{"compound": "B4Mn3W3", "space_group": "No. 38", "method": "r2SCAN", "hull distance [meV atom⁻¹]": 13, "crystal binding energy relative to isolated atoms [eV per atom]": 6.24, "electronic DOS g(E_F) [per eV per atom]": 0.29, "bare electronic specific heat coefficient γ [mJ/(mol K²)]": 6.9, "ρ_calc [g/cm³]": 12.29, "ΔH_f (incl. SOC) [eV per atom]": -0.390}
{"compound": "AsCoTe", "space_group": "No. 31", "system": "keeping the IrAsTe lattice", "method": "PBEsol+DMFT", "electronic specific heat coefficient [mJ/(mol K²)]": 2.064}
{"compound": "La4Sn3", "space_group": "No. 220", "method": "ab initio molecular dynamics (r²SCAN+rVV10, at a learned potential's melting point)", "latent heat of melting from ab initio MD [kJ/mol]": 182.0, "relative volume change upon fusion [%]": 1.2, "mean atomic volume of the crystal at the computed melting point from first-principles molecular dynamics [Å^3/atom]": 35.95, "ρ_liq at the calculated T_m (AIMD) [g/cm³]": 5.94, "liquid-phase diffusion constant ⟨D⟩ averaged over all atoms at the computed melting point, from DFT-MD [10⁻⁵ cm²/s]": 2.1, "AIMD density of states at the Fermi level of the liquid at the calculated melting point [per eV and atom]": 0.90}
{"compound": "CoPd2Pt", "space_group": "No. 119", "system": "keeping the CoPtNi2 lattice", "method": "PBEsol+DMFT", "electronic specific heat coefficient [mJ/(mol K²)]": 52.92}
{"compound": "(100) H2PdZr2 surface", "space_group": "No. 139", "system": "4.7 Å thick film", "method": "PBEsol+DMFT", "electronic specific heat coefficient [mJ/(mol K²)]": 10.290}
{"compound": "AsAuSc4Se2", "space_group": "No. 10", "method": "r2SCAN", "hull distance [meV atom⁻¹]": 76, "crystal binding energy relative to isolated atoms [eV per atom]": 4.91, "electronic DOS g(E_F) [per eV per atom]": 0.57, "bare electronic specific heat coefficient γ [mJ/(mol K²)]": 10.80, "ρ_calc [g/cm³]": 6.08, "ΔH_f (incl. SOC) [eV per atom]": -1.496}
{"compound": "AsSbSe2Te", "space_group": "No. 160", "method": "r²SCAN+rVV10", "vibrational entropy at 50 K [J/(mol K)]": 37.0, "vibrational entropy at 100 K [J/(mol K)]": 95.0, "vibrational entropy at 200 K [J/(mol K)]": 172.0, "vibrational entropy at 298 K [J/(mol K)]": 219.5, "vibrational entropy at 600 K [J/(mol K)]": 305.5, "vibrational entropy at 1000 K [J/(mol K)]": 369.0}
{"compound": "a-Si0.56Mg0.32Al0.12O1.62", "method": "r²SCAN+rVV10", "remark": "a learned potential made the glass", "vibrational entropy at 300 K [k_B per atom]": 1.76, "zero-point vibrational energy (ZPVE) [meV atom⁻¹]": 94.9}